First-principles data

DFT-r2SCAN predicts that K<sub>5</sub>H<sub>4</sub>F [C2/m, no. 12] has a formation energy of -0.81 eV per atom.
DFT-r2SCAN gives BiGaHfO<sub>5</sub> [C2/c, no. 15] an energy above hull of 80 meV/atom, a cohesive energy of 5.62 eV/atom, a density of 8.21 g/cm³ and a formation energy with spin-orbit coupling of -2.343 eV/atom.
r2SCAN+rVV10 shifted to the HSE06 gap predicts that KGaTe<sub>3</sub> [P1, no. 1] has a calculated onset above band gap of 0.15 eV, an onset of direct absorption at 10 per μm of 2.57 eV, a direct absorption at 589 nm of 0.00 per μm and an efficiency of an ideal solar cell 0.5 μm thick by direct absorption of 17.5 %.
DFT-r2SCAN gives La<sub>12</sub>ZnSi<sub>5</sub> [Immm, no. 71] a formation energy of -0.49 eV per atom.
DFT-r2SCAN gives MgGa<sub>2</sub>Te<sub>2</sub>Se<sub>2</sub> [C2, no. 5] a refractive indices for light polarised (at θ = 14° from z and φ = 0° from x) of 2.585, a refractive indices for light polarised (along b) of 2.632 and a refractive indices for light polarised (at θ = 76° from z and φ = 180° from x) of 2.643.
DFT-r2SCAN gives SrBiO<sub>2</sub>I [Cmcm, no. 63] (at 300 K) a median speed (heat carriers along the worst direction) of 1.2 km/s and a median lifetime (heat carriers along the worst direction) of 23 ps.
r2SCAN + spin-orbit coupling predicts that anti-CdI2-type ditantalum carbide (remark: The undoped crystal's own electrons and holes change the coefficient by 10 μV/K or more up to 10²¹ per cm³ at 300 K, up to 10²¹ at 600 K and up to 10²¹ at 900 K, and the second set's often at heavier doping and lower temperature too. Those values, of which some even have their sign reversed, hang on the overlap, and on giving electrons and holes the same relaxation time. r2SCAN can close a real gap. HSE06 gives these bands no gap) has a undoped conductivity over relaxation time (300 K) of 180 ×10¹⁸ per Ω m s, a undoped conductivity over relaxation time (600 K) of 180 ×10¹⁸ per Ω m s and a undoped conductivity over relaxation time (900 K) of 190 ×10¹⁸ per Ω m s.
DFT-HSE06 gives Ge<sub>3</sub>Si<sub>2</sub>C [Imm2, no. 44] (remark: doubtful) a calculated band gap of 0.23 eV.
r2SCAN+rVV10 gives Sr<sub>5</sub>PdP [P2<sub>1</sub>/m, no. 11] a mean Bader charge (Sr) of 0.90 e, a mean Bader charge (Pd) of -2.37 e and a mean Bader charge (P) of -2.16 e.
r2SCAN+rVV10 with HSE06 band edges predicts that Mg<sub>Dy</sub> in Cs<sub>3</sub>Tb<sub>2</sub>DyS<sub>6</sub> [C2/m, no. 12] (remark: further charges may be stable; 4f levels left out) has a transition level above valence band (+1/0) of 0.51 eV, a transition level below conduction band (+1/0) of 2.48 eV, a transition level above valence band (0/-1) of 0.64 eV and a transition level below conduction band (0/-1) of 2.35 eV.
mBEEF gives ErAgTe<sub>2</sub> [P-42<sub>1</sub>m, no. 113] (remark: doubtful: the run may have ended in a false, metastable or unconverged electronic or spin state) a density of states within about 0.2 eV of the Fermi level of 0.740 states/eV per atom, a spin polarisation near the Fermi level of -78.02 % and a largest spin moment on one atom of 2.583 μB.
DFT-r2SCAN predicts that HfIr4Zn2Ga [P4/mmm] has a field gradient's asymmetry (Hf) of 0.00, a field gradient Vzz (Ga) of 0.20 ×10²¹ V/m² and a field gradient's asymmetry (Ga) of 0.00.